{"formula": "HfFeC", "sg": "P-62m", "xc": "r²SCAN", "energy above hull [meV/atom]": 445, "cohesive energy [eV/atom]": 6.49, "states at Fermi level [per eV per atom]": 0.30, "unenhanced Sommerfeld coefficient [mJ/(mol K²)]": 2.13, "density [g/cm³]": 12.21, "formation energy with spin-orbit coupling [eV/atom]": -0.281}